{"formula": "orthorhombic Pb2ZnF6", "sg": "Cmce", "xc": "DFT (r2SCAN)", "conventional cell volume (Z = 4) [Å³]": 491.8}